First-principles data

r²SCAN gives NaCuMgTe2 [#160] a total spin moment of 0.00 μB/formula unit.